Simulation summary

NbLaO4 (I41/amd, no. 141) by DFT (r2SCAN) => unit-cell volume (24 atoms) 395.4 Å³
PdCdO2 (P4/mmm, no. 123) by MACE-MPA-0 (machine-learned potential) => volume of the conventional unit cell 50.54 Å³, number of atoms in the cell 4, volume per atom 12.63 Å³